According to SevenNet-l3i5 (machine-learned potential), a N_O center in strontium zinc oxide (SrZnO₂) (R3̄m, #166) (on 1 of 14 sublattice sites) has a substitution energy of 4.7 eV.